Computed values

Calculations on the vanadium manganese silicide VMn₂Si (P4/mmm, tetragonal) ((001) biaxial strain, ε∥ = +3%, ε⊥ = 0) with PBEsol+DMFT yield a Sommerfeld coefficient of 14.700 mJ/(mol K²). Calculations on La4IrRh3Au2 (Cm) with PBEsol+DMFT yield a Sommerfeld coefficient of 15.04 mJ/(mol K²). Calculations on the titanium selenide Ti₂Se₃ (R-3c, rhombohedral) with PBEsol+DMFT yield a Sommerfeld coefficient of 16.515 mJ/(mol K²). With PBEsol+DMFT, we obtain for NbOF2 (P4/mmm) a Sommerfeld coefficient of 31.412 mJ/(mol K²). Calculations on Ni9ZnP2 (P4/mmm) with PBEsol+DMFT yield a Sommerfeld coefficient of 26.70 mJ/(mol K²). With PBEsol+DMFT, we obtain for the Li-Zr-Co-Pb compound LiZrCoPb (P4/nmm, tetragonal) a Sommerfeld coefficient of 8.540 mJ/(mol K²). Calculations on the Ti-Pt-Hg compound TiPtHg (P4/nmm, tetragonal) (+3.6% shear, axes [100] and [001]) with PBEsol+DMFT yield a Sommerfeld coefficient of 7.326 mJ/(mol K²). With PBEsol+DMFT, we obtain for the Ti-Co compound TiCo₅ (F-43m, cubic) a Sommerfeld coefficient of 89.28 mJ/(mol K²).